DFT results

[r2SCAN meta-GGA] Tl2SiTe3 (space group P-1): total magnetic moment = 0.00 μB/formula unit
[rMS-RPBEl] Pt7Ni (space group Fm-3m, no. 225) (remark: doubtful; other calculations of this phase find no net moment): total magnetic moment = 2.20 μB/formula unit
[r2SCAN meta-GGA] Sc5In2Sb (space group I4/mcm, no. 140): total magnetic moment = 2.3 μB/formula unit
[r2SCAN meta-GGA] RbBaBiF6 (space group P3, no. 143): total magnetic moment = 0.00 μB/formula unit
[r2SCAN meta-GGA] Y2Mg6Zr (space group P6/mmm, no. 191): total magnetic moment = 0.44 μB/formula unit
[HSE06 hybrid DFT] LiCu2AsS4 (space group I-4, no. 82): total magnetic moment = 0.00 μB/formula unit
[r2SCAN meta-GGA] TiMnO4 (space group P21/c): total magnetic moment = 0.00 μB/formula unit
[DFT-LDA] CrRu2Si (space group R-3m, no. 166): total magnetic moment = 0.00 μB/formula unit
[r2SCAN meta-GGA] RbMnGeO4 (space group Pna21, no. 33): total magnetic moment = 0.00 μB/formula unit
[r2SCAN+rVV10] Sr4Ta6O19 (space group I23, no. 197): total magnetic moment = 0.00 μB/formula unit
[r2SCAN+rVV10] Rb6VP4 (space group P63mc, no. 186): total magnetic moment = 1.00 μB/formula unit
[rev-vdW-DF2] CdGa4Sb4Se (space group Imm2, no. 44): total magnetic moment = 0.00 μB/formula unit
[v2-sregTM] MnAlSi (space group P4/nmm, no. 129): total magnetic moment = 1.72 μB/formula unit
[PBE+U] Na6Cr6NiO14 (space group R-3) (remark: another spin order may be lower): total magnetic moment = 18.01 μB/formula unit
[r2SCAN meta-GGA] ScAsO3 (space group R3m, no. 160): total magnetic moment = 0.00 μB/formula unit
[HSE06 hybrid DFT] Bi2CoFeO6 (space group P4mm, no. 99): total magnetic moment = 1.0 μB/formula unit
[GGA-PBEsol] MoCrB (space group Fmmm, no. 69): total magnetic moment = 0.00 μB/formula unit
[r2SCAN meta-GGA] Rb3CuO3 (space group Cmcm, no. 63) (remark: the magnetic order is undecided): total magnetic moment = 0.00 μB/formula unit
[r2SCAN+rVV10] Cs2Sn2O3 (space group Pm-3m, no. 221): total magnetic moment = 0.00 μB/formula unit
[r2SCAN meta-GGA] Sr2Pt3Si5 (space group Ibam): total magnetic moment = 0.00 μB/formula unit
[r2SCAN meta-GGA] Mg3Ga2O4 (space group Pm): total magnetic moment = 0.00 μB/formula unit
[r2SCAN+U] Na3In3CrO8 (space group R-3m, no. 166): total magnetic moment = 0.00 μB/formula unit
[r2SCAN+U] Sr4NiFe3O12 (space group Im-3m, no. 229): total magnetic moment = 12.19 μB/formula unit
[optPBE-vdW] MnCo4Al5 (space group P4/mmm, no. 123) (remark: other calculations of this phase find no net moment): total magnetic moment = 1.71 μB/formula unit